{"formula": "Mg3HfIn4", "sg": "I4/mmm", "xc": "DFT (r2SCAN)", "plasma energy ħω_p [eV]": 4.86, "Fermi-surface rms average of v_F [×10⁵ m/s]": 6.98, "ρλ [×10⁻¹⁶ Ω m²]": 16.2, "minimum unscreened plasma frequency [eV]": 4.70, "highest plasma frequency ω_p in any direction [eV]": 5.16, "ρλ product along the best axis [×10⁻¹⁶ Ω m²]": 13.6}
{"formula": "CuAu4Zn2Sn", "sg": "R-3m", "xc": "DFT (r2SCAN)", "magnitude of the Zn quadrupole coupling constant [MHz]": 12.7, "frequency of the uppermost Zn NQR line [MHz]": 3.81, "V_zz at the Sn nucleus [×10²¹ V/m²]": 9.88, "η_Q(Sn)": 0.00}
{"formula": "alpha-quartz SiO2", "sg": "P3221", "case": "Mg on Si's site", "xc": "DFT (r2SCAN)", "trap level E_t − E_v (-2/-1) [eV]": 2.46}
{"formula": "In6Se7", "sg": "P2_1/m", "xc": "DFT (r2SCAN)", "bulk modulus B [GPa]": 38}
{"formula": "RbGaSiO4", "sg": "P31c", "xc": "DFT (r2SCAN)", "NN Si–O separation [Å]": 1.62, "NN Ga–O separation [Å]": 1.82, "NN Rb–O separation [Å]": 3.02}
{"formula": "NaAcSbH", "sg": "P-6m2", "xc": "DFT (r2SCAN)", "electron band mass [m_e]": 0.27}
{"formula": "L12 NbRu3", "sg": "Pm-3m", "xc": "DFT (r2SCAN)", "superconducting Tc (mu* = 0.10) [K]": 9.6, "superconducting Tc (mu* = 0.16) [K]": 5.7}
{"formula": "double perovskite BaYCo2O5 (012)", "sg": "Pmma", "case": "terminated by half a plane of O, with 2 O, 2 O, Co, Ba2Y2Co2, Co, 2 O, 2 O, 2 O and 2 O beneath", "xc": "DFT (r2SCAN)", "mean in-plane tensile surface stress [N/m]": 1.4}
{"formula": "C15H11Br2CuN2O", "sg": "P-1", "xc": "r²SCAN+rVV10 shifted to the HSE06 gap", "calculated absorption onset relative to the band gap [eV]": 0.08, "lowest photon energy with direct absorption coefficient α_dir ≥ 10 μm⁻¹ [eV]": 2.06, "ideal solar cell efficiency for a 0.5 μm thick absorber with direct absorption only [%]": 19.9}
{"formula": "orthorhombic neodymium cobalt oxide", "sg": "Pnma", "xc": "r²SCAN+U", "static dielectric constant": 19.3}
{"formula": "InBNP", "sg": "C2/m", "xc": "DFT (r2SCAN)", "remark": "doubtful: it includes the strain energy of another functional's geometry", "ΔE_f [eV atom⁻¹]": -0.22}
{"formula": "HfPdCu", "sg": "I4mm", "case": "under biaxial strain of -0.5% in the (110) plane", "xc": "SevenNet-l3i5 (machine-learned potential)", "V/N [Å³/atom]": 15.9}
{"formula": "Nb3V8Sn", "sg": "P3m1", "xc": "DFT (r2SCAN)", "free-carrier plasma energy without interband screening [eV]": 2.49, "unscreened plasma energy (minimum over polarisation directions) [eV]": 1.50, "lowest volume plasmon energy E_p [eV]": 10.95, "Q_LSP (−ε′/ε″) at 633 nm": 0.02, "solar absorptance of an opaque sample [%]": 37, "daylight transmission at 10 nm thickness [%]": 15}
{"formula": "Y3CuO6", "sg": "P-1", "xc": "MACE-MPA-0 (machine-learned potential)", "remark": "without LO-TO splitting", "highest Γ-point phonon frequency [cm^-1]": 597}
{"formula": "P-3m1 Sb2Te(0001) on Pnma Sr3GeO(010)", "xc": "r²SCAN+rVV10", "d_min (film–substrate) [Å]": 3.25, "interfacial dipole [eV]": 1.55}
{"formula": "Pnma NiGe(001)/Pna2_1 MgSiN2(010)", "xc": "r²SCAN+rVV10", "d_min (film–substrate) [Å]": 1.89, "interfacial dipole [eV]": 0.73}